Calculated properties

r2SCAN+rVV10 with HSE06 band edges gives chlorine incorporated on the fluorine sublattice (Cl_F) in C32H28F6N8O4Zn (P-1) (on the 2i (0.5, 1.0, 0.66) site) a ZPL for capture of a valence-band hole (initial charge state -1) of 4.28 eV.

r2SCAN+DMFT at 600 K with a fixed double counting predicts that Fe8Ga (I4/mmm) has a share of the density of states projected onto magnetic ions at the poorer gap edge in dynamical mean-field theory (0 if there is no gap or a wide band sets it) of 0.00 %.

r2SCAN gives ZnAl5S8 (I-4m2) a lattice parameter a of 7.085 angstrom and a length of lattice vector c of 10.02 angstrom.

r2SCAN with HSE06 band edges gives interstitial oxygen (O_i) in orthorhombic-I HfO2 (Δμ at the growth limit of lowest defect ΔHf) a formation energy (EF = Eg/2) of 1.86 eV.

r2SCAN predicts that La5YS6 (C2/m) has a calculated E_gap of 0.00 eV.

r2SCAN gives Ca3Ge(SO4)2(OH)6·3H2O (P63/mmc) a first moment of the normalized calcium partial phonon density of states of 208 cm-1, a first moment of the normalized germanium partial phonon density of states of 278 cm-1, a first moment of the normalized hydrogen partial phonon density of states of 1694 cm-1, a first moment of the normalized sulfur partial phonon density of states of 689 cm-1 and a first moment of the normalized oxygen partial phonon density of states of 462 cm-1.

r2SCAN gives Ca2RhPt3Sb4 (P-4m2) an electronic density of states N(EF) with SO coupling of 0.58 per eV per atom.

r2SCAN + spin-orbit coupling gives SrAg6F8 (R-3) (remark: The undoped crystal's own electrons and holes change the coefficient by 10 μV/K or more up to 10¹⁸ per cm³ at 600 K and up to 10¹⁹ at 900 K, and the second set's often at heavier doping and lower temperature too. Those values, of which some even have their sign reversed, hang on the gap, and on giving electrons and holes the same relaxation time. r2SCAN usually makes a gap too narrow. HSE06 gives these bands a gap of 2.39 eV; The holes are so heavy that they may hop rather than move in bands, which the calculation assumes) an intrinsic Seebeck coefficient at 900 K of -619 uV/K.

r2SCAN + spin-orbit coupling predicts that Ir2CrGe (I4/mmm) has a μ_orb of Cr (spins ∥ c) of 0.042 μB and a m_orb(Cr) for M ∥ a of 0.080 μB.

HSE06 gives CaMgZnAl (F-43m) (pressure: 3 GPa) a lowest ω_opt(Γ) (< 0 if imaginary) of 127.3 cm-1.

r2SCAN+rVV10 gives AuIn5Te8 (C2) a K/G of 1.99, a longitudinal sound velocity of 2.85 km/s, a shear sound velocity of 1.56 km/s, a Debye velocity of 1.74 km/s, a Debye temperature of 159 K and a minimal lattice thermal conductivity (k_min) of 0.31 W/m·K.

r2SCAN predicts that BaAg2 (P6/mmm) has a distance between nearest silver atoms of 2.81 angstrom and a nearest-neighbour Ba–Ag distance of 3.55 angstrom.